Simulation summary

At the r²SCAN+U level, orthorhombic BiMnAlO5 [Pbam] shows a modulus of rigidity (G) of 92 GPa and a Young's modulus of 237 GPa.